Simulation summary

formula & space group & system & method & remark & result \\
\hline
RbErO₂ & R-3m, No. 166 & electron transport & r²SCAN + SOC & - & highest power factor over relaxation time (300 K) 11 ×10¹⁰ W/(m K² s); highest power factor over relaxation time (600 K) 30 ×10¹⁰ W/(m K² s); highest power factor over relaxation time (900 K) 57 ×10¹⁰ W/(m K² s) \\
ZnTiIrGa & F-43m, No. 216 & keeping the MgTiIrGa lattice & PBEsol+DMFT & - & largest lasting moment of a d shell in the paramagnet 0.000 μB; largest instantaneous moment of a d shell 1.607 μB \\
Rb3K5Cl8 & R-3m & - & r²SCAN+rVV10 & - & electrons per atom (filled shells, Rb 4p) 6.0; band centre from the valence band top (filled shells, Rb 4p) -8.13 eV; electrons per atom (filled shells, K 3p) 6.0; band centre from the valence band top (filled shells, K 3p) -10.84 eV; electrons per atom (filled shells, Cl 3p) 5.8; band centre from the valence band top (filled shells, Cl 3p) -0.40 eV \\
CeSbO₄Cl & C2/m, No. 12 & - & r²SCAN & - & energy above hull 87 meV/atom; cohesive energy 4.96 eV/atom; density 4.87 g/cm³; formation energy with spin-orbit coupling -2.220 eV/atom \\
Ni₅SnAs₂ & Cmcm, No. 63 & - & r²SCAN & - & net magnetic moment 0.00 μB/atom \\
Sr₂CoPd₃Ge₄ & P-4m2, No. 115 & - & PET-OMat-S (machine-learned potential) & - & shear modulus (Hill average) 28.18 GPa; Young's modulus (Hill average) 75.98 GPa; elastic constant C11 121.3 GPa; elastic constant C12 48.87 GPa; elastic constant C13 75.32 GPa; elastic constant C33 110.1 GPa \\
a-O-Ti (33.3 at.% Ti, balance O) & - & Br on the O site (Br_{O}), site-averaged & r²SCAN & the same calculation in HSE06 failed its lab check; a learned potential made the glass & transition level above valence band (+1/0) 2.78 eV; transition level above valence band (0/-1) 2.94 eV; transition level above valence band (+1/-1) 2.87 eV \\
LaYTe₂ & R-3m, No. 166 & - & r²SCAN+rVV10 & metallic, and in good metals electrons carry most of the heat & bulk over shear modulus 2.62; longitudinal sound speed 3.89 km/s; transverse sound speed 1.96 km/s; mean sound speed 2.20 km/s; Debye temperature 208 K; minimum lattice thermal conductivity 0.44 W/(m K) \\
Co4PtPd2Ni3 & P4mm & at 10 GPa & PBEsol & - & lattice constant a 2.552 Å; lattice constant c 17.51 Å; density 11.93 g/cm³; mean distance to the nearest neighbour 2.453 Å; shortest distance from Pt to its first shell of neighbours 2.552 Å; longest distance from Pt to its first shell of neighbours 2.779 Å \\
Ra₂CdReO₆ & Fm-3m, No. 225 & - & r²SCAN shifted to the HSE06 gap & - & refractive index at long wavelengths 2.91; electronic permittivity 8.45; onset of direct absorption at 1 per μm 1.37 eV; computed onset above band gap 0.10 eV; onset of direct absorption at 10 per μm 1.37 eV \\
InAlAs₂ (110) covered by HfB₂ & - & - & r²SCAN & - & interface energy 1.84 J/m² \\
Co₃Al₃Si₄(111) slab & Im-3m, No. 229 & NM calculation & r²SCAN & - & surface energy 1.62 J/m2 \\
Rb₄Hg₂O(010) slab & C2/m, No. 12 & t_film = 10.7 Å & PBEsol & - & work function 2.07 eV \\
Na₃TcBr₇ & Cm, No. 8 & - & r²SCAN+rVV10 & - & nearest neighbours (Tc–Br) 2.51 Å; nearest neighbours (Na–Br) 2.75 Å \\
BaSr₂RuSb₂O₆ & P3m1, No. 156 & - & MACE-MPA-0 (machine-learned potential) & - & formation energy -1.74 eV/atom \\
Ba₂Ag₄In₃Sn & P-4m2, No. 115 & - & r²SCAN & - & nearest neighbours (Ag–In) 2.79 Å; nearest neighbours (Ag–Sn) 2.87 Å; nearest neighbours (Ba–Ag) 3.69 Å \\
BiGeTe3 & P-31m & - & r²SCAN+D4 & - & shear modulus 12 GPa; Young's modulus 30 GPa \\
Mo2NbW5 & Cmmm & - & r²SCAN+SOC & - & density of states within about 0.4 eV of the Fermi level 0.425 states/eV per atom \\
Zr₂TiInO & P4/mmm, No. 123 & - & r²SCAN & - & states at the Fermi level per eV per atom of its element (Zr 4d) 0.77; states at the Fermi level per eV per atom of its element (Ti 3d) 0.85; states at the Fermi level per eV per atom of its element (In 5s) 0.021; states at the Fermi level per eV per atom of its element (In 5p) 0.21; states at the Fermi level per eV per atom of its element (O 2p) 0.068 \\
orthorhombic cesium tetrahydroaluminate & - & - & r²SCAN & - & highest polar longitudinal frequency 1807 cm-1 \\
Ca₂Cu₅Ga₅ & Pmmm, No. 47 & - & r²SCAN & - & states at the Fermi level 0.32 per eV per atom \\
Zr₃TaC & Pm-3m, No. 221 & - & HISS & - & Poisson's ratio (Hill average) 0.260; longitudinal speed of sound in a polycrystal 5.861 km/s; transverse speed of sound in a polycrystal 3.338 km/s; elastic Debye temperature 415.9 K \\
SrGa₂S₄ (strontium thiogallate) & Fddd, No. 70 & - & r²SCAN & - & elastic constant (C11) 104 GPa; elastic constant (C12) 22.0 GPa; elastic constant (C13) 25.1 GPa; elastic constant (C22) 88.9 GPa; elastic constant (C23) 23.9 GPa; elastic constant (C33) 59.0 GPa \\
La₃MgZn₄ & R-3m, No. 166 & - & r²SCAN & - & elastic constant (C11) 84.3 GPa; elastic constant (C12) 37.4 GPa; elastic constant (C13) 31.4 GPa; elastic constant (C33) 72.2 GPa; elastic constant (C44) 19.9 GPa; elastic constant (C14) -3.8 GPa \\
Fe₂Co₂Pt₃ & Cmmm, No. 65 & - & r²SCAN & - & mean Bader charge (Fe) 0.73 e; mean Bader charge (Co) 0.38 e; mean Bader charge (Pt) -0.74 e \\
Ge₃SeS₂(001) slab & P2₁/m, No. 11 & outermost layer Se, subsurface Ge, from the bulk band edges & r²SCAN+rVV10 & - & surface ionization energy 4.91 eV \\
La₅PdGe₂ & Pbam, No. 55 & - & r²SCAN & - & plasma frequency 1.58 eV; rms Fermi velocity 2.19 ×10⁵ m/s; resistivity times mean free path 46.3 ×10⁻¹⁶ Ω m²; lowest plasma frequency 1.16 eV; highest plasma frequency 2.13 eV; resistivity times mean free path along best axis 26.8 ×10⁻¹⁶ Ω m² \\
SrNiC₂ & Amm2, No. 38 & for T = 600 K & r²SCAN & - & cubic forces at classical thermal displacements percent of harmonic 24; four phonon percent of heat carrying phonons scattering 10; tunnelling percent of conductivity 2 \\
KLiZnO2 & C2/m & - & r²SCAN shifted to the HSE06 gap & - & refractive index at long wavelengths 1.75; electronic permittivity 3.06; refractive index at 589 nm 1.78; birefringence at long wavelengths 0.026; birefringence at 589 nm 0.033; Abbe number 31 \\
Ba₃MgPtO₆ & R-3c, No. 167 & - & r²SCAN & - & bulk modulus 109 GPa \\
Pt₅Zn₄Al & P4/mmm, No. 123 & - & r²SCAN & - & absorption of a small sphere in water (400 to 700 nm) 20 μm²/μm³; absorption of a small sphere in water (700 to 1350 nm) 5.5 μm²/μm³ \\
NaSn(BF₄)F₂ & P1, No. 1 & - & r²SCAN & - & nearest neighbours (B–F) 1.39 Å; nearest neighbours (Sn–F) 2.05 Å; nearest neighbours (Na–F) 2.32 Å \\